{"compound": "Co5 Ge1 Mn6", "space_group": "Cmmm, orthorhombic", "method": "DFT-r2SCAN", "formation energy from the elements [eV per atom]": -0.2}
{"compound": "Cu2 La2 O11 Ra2 Ti2", "space_group": "P4/mmm, tetragonal", "method": "DFT-r2SCAN", "electron effective mass for density of states calculations [mₑ]": 2.0, "conduction-band effective DOS at room temperature [cm⁻³]": 6.9e+19, "energy offset of the next same-spin conduction band [eV]": 0.00, "effective mass of holes [mₑ]": 0.59, "m_h* (DOS) [mₑ]": 2.6, "hole effective density of states (Nv) at room temperature [cm⁻³]": 1e+20}
{"compound": "orthorhombic beryllium silicon nitride", "space_group": "Pna2_1, orthorhombic", "system": "substitutional O impurity at the N site (O_N), crystallographic site 4a located at 0.08, 0.13, 0.38", "method": "r2SCAN with HSE06 band edges", "full width at half maximum of the emission band at room temperature for hole capture at charge -1 [eV]": 0.92}
{"compound": "H8 Li1 Na3 Zn2", "space_group": "P-3m1, trigonal", "method": "DFT-r2SCAN", "energy separation ΔE to the next valence band [eV]": 0.00}
{"compound": "a-Si0.41B0.29Ca0.16Y0.14O1.625", "method": "r2SCAN+rVV10", "remark": "a learned potential made the glass", "harmonic c_V at 100 K [kJ/(kg K)]": 0.270, "harmonic c_V at 150 K [kJ/(kg K)]": 0.407, "harmonic c_V at 200 K [kJ/(kg K)]": 0.518, "harmonic c_V at 250 K [kJ/(kg K)]": 0.609, "harmonic c_V at room temperature [kJ/(kg K)]": 0.684, "harmonic c_V at 400 K [kJ/(kg K)]": 0.797}
{"compound": "Cu2 Ge1 Se4 Sr1", "space_group": "Ama2, orthorhombic", "system": "H interstitial (H_i), growth conditions most conducive to defect formation", "method": "r2SCAN with HSE06 band edges", "formation energy E_f of the defect with charge +1 for a Fermi level at the top of the valence band [eV]": 1.03, "formation energy E_f of the defect with charge 0 for a Fermi level at the top of the valence band [eV]": 2.37, "formation energy E_f of the defect with charge -1 for a Fermi level at the top of the valence band [eV]": 2.76}
{"compound": "Ca3 Hf1 N6 Zr2", "space_group": "C2/m, monoclinic", "system": "absolute temperature 300 K", "method": "DFT-r2SCAN", "lattice thermal conductivity κ_L of an individual 100 nm crystallite along the a axis [W/m-K]": 4.3, "κ_L along b in a single 100 nm grain [W/m-K]": 8.0, "κ_L along c in a single 100 nm grain [W/m-K]": 4.2}
{"compound": "Ag1 Sc5 Se8", "space_group": "F-43m, cubic", "system": "absolute temperature 300 K", "method": "r2SCAN+rVV10", "ω at 50% κ_ph accumulation (100 nm grains) [cm^-1]": 40, "ω at 90% κ_ph accumulation (100 nm grains) [cm^-1]": 134}